DFT results

Task: estimate the HSE06+BSE result for Ag1 Ba2 F8 La1 (I4/mmm, No. 139) (remark: doubtful).
Answer: lowest direct exciton binding energy 2.535 eV and RI at 589 nm (incl. excitons) 1.583